Simulation summary

We ran r²SCAN+rVV10 on trigonal LiSiC in P-3m1 and found that its magnetic moment is 0.00 μB/formula unit.
We ran PBE on tetragonal MnPdNi6 in P4/mmm (remark: another spin order may be lower) and found that its magnetic moment is 6.70 μB/formula unit.